DFT results

[PBE] orthorhombic Ta3CN2 in Amm2, #38: unit-cell volume (12 atoms) = 141.0 Å³
[PBEsol] monoclinic Na3PS2Se2 in P2_1, #4: unit cell volume = 356.9 Å³, number of atoms in the cell = 16
[PBE] orthorhombic intermetallic TiCoPtCu in Pmmm, #47: cell volume (Z = 1) = 52.93 Å³
[GFN1-xTB (tight binding)] trigonal Al3GaP3Sb in P3m1, #156: unit-cell volume (8 atoms) = 179.8 Å³
[r²SCAN+rVV10] Ni5Cu3 in Cmmm: volume of the conventional unit cell (16 atoms) = 171.0 Å³, volume per atom = 10.69 Å³
[r2SCAN] triclinic SnAg2BaS3Se in P1, #1: unit cell volume (8 atoms) = 209.7 Å³
[r2SCAN] tetragonal SnHf2SiO8 in I-42m, #121: volume of the conventional unit cell = 252.5 Å³, number of atoms in the cell = 24
[SCAN] KBaHgSb in P-43m: unit-cell volume = 576.8 Å³, number of formula units Z = 4
[r2SCAN] KNO3 in R3m: unit cell volume (hexagonal axes, Z = 3) = 224.0 Å³
[r²SCAN+U+rVV10] trigonal TiMgSeCl3 in P3m1, #156: volume of the conventional unit cell (Z = 2) = 271.8 Å³, volume per atom = 22.65 Å³
[PBEsol] monoclinic TaRbP2O8 in C2/m, #12: volume of the unit cell (24 atoms) = 384.8 Å³, volume per atom = 16.03 Å³
[MACE-MPA-0 (machine-learned potential)] hexagonal intermetallic K3In3Bi2 in P-6m2, #187: cell volume = 307.2 Å³, number of atoms in the cell = 8, volume per atom = 38.40 Å³
[PBEsol] monoclinic calcium manganese aluminum fluoride (CaMnAlF7) in P2/m, #10: conventional cell volume (Z = 1) = 142.2 Å³
[r²SCAN+rVV10] CaO2 in Pa-3: volume of the conventional unit cell = 156.8 Å³, number of formula units Z = 4
[HSE06] rhombohedral calcium sulfide (Ca4S3) in R-3m, #166: unit cell volume (hexagonal axes) = 547.7 Å³, number of atoms in the cell = 21
[PET-OMat-S (machine-learned potential)] hexagonal nickel monoaluminide (NiAl) in P6_3/mmc, #194: unit-cell volume = 50.13 Å³, number of formula units Z = 2
[MACE-MPA-0 (machine-learned potential)] hexagonal rubidium lutetium oxide (RbLuO2) in P6_3/mmc, #194: unit cell volume = 132.4 Å³, number of formula units Z = 2
[r2SCAN] BaMo2O5 in C2/m: unit cell volume = 609.8 Å³, number of formula units Z = 6
[BLYP] cubic cesium hexafluorosilicate (Cs2SiF6) in Fm-3m, #225: cell volume V (36 atoms) = 749.9 Å³
[PET-OMAD-S (machine-learned potential)] tetragonal intermetallic Sr3Zn in P4/mmm, #123: volume of the unit cell (4 atoms) = 157.9 Å³
[r2SCAN] monoclinic intermetallic TiNb4In in C2/m, #12: unit cell volume (12 atoms) = 220.4 Å³
[r²SCAN+D3(BJ)] HfGe2BiO8 in I-4m2: unit cell volume (Z = 2) = 295.0 Å³
[PBEsol] tetragonal intermetallic RbZnBi in P4/nmm, #129: conventional cell volume = 193.0 Å³, number of atoms in the cell = 6, volume per atom = 32.16 Å³
[HSE06] rhombohedral intermetallic MgMnIr2 in R-3m, #166: unit cell volume (hexagonal axes) = 171.8 Å³, number of atoms in the cell = 12, volume per atom = 14.32 Å³
[r²SCAN+U] tetragonal potassium hypomanganate (K3MnO4) in I-42m, #121: volume of the conventional unit cell = 292.3 Å³, number of atoms in the cell = 16
[r2SCAN] orthorhombic GeSiO4 in C222_1, #20: volume of the conventional unit cell = 344.1 Å³, number of formula units Z = 4, volume per atom = 14.34 Å³
[r2SCAN] monoclinic CdRbSbBr2Cl4 in C2, #5: cell volume (18 atoms) = 617.3 Å³
[PBEsol] CoAl in R-3m: volume of the conventional unit cell (hexagonal axes, 6 atoms) = 72.14 Å³
[PBE+U] Gd2Ag3Cd8 in I-42m: volume of the conventional unit cell (Z = 4) = 1213 Å³
[PBEsol] LaCo2Ga2B in P4/mmm: unit cell volume = 88.11 Å³, number of atoms in the cell = 6
[r²SCAN+D4] Te4I3Cl in P-1: conventional cell volume = 629.1 Å³, number of atoms in the cell = 16
[r²SCAN+SOC] hexagonal intermetallic SrAlGa4 in P6/mmm, #191: volume of the unit cell (6 atoms) = 122.7 Å³